Computed values

| formula | symmetry | functional | result |
|---|---|---|---|
| orthorhombic AuAg<sub>2</sub>In<sub>2</sub> | Fmm2 | MS2 | computed band gap 0.00 eV |
| orthorhombic TlF<sub>3</sub> (thallium trifluoride) | Pnma | r²SCAN | percent a-axis strain at 1% volumetric strain -0.13; per cent change in b-axis length for a unit-cell volume change of 1 per cent 0.38; Δc/c (%) per 1% ΔV/V 0.75 |
| K<sub>3</sub>P (0001) [P6<sub>3</sub>/mmc] on top of WSe<sub>2</sub> (0001) [P6<sub>3</sub>/mmc] | - | r2SCAN+rVV10 | ideal work of separation 0.362 J/m²; minimum atom–atom distance between film and substrate 3.37 Å; dipole-induced potential shift at the interface -1.84 eV |
| monoclinic Cs<sub>3</sub>InV<sub>2</sub>Cl<sub>9</sub> | C2/m | r2SCAN+U+rVV10 shifted to the HSE06 gap | principal refractive index at 589 nm (35° from a) 1.59; refractive index n along [010] at λ = 589 nm 2.02; principal index of refraction at λ = 589 nm with vibration direction 34° from c 2.03 |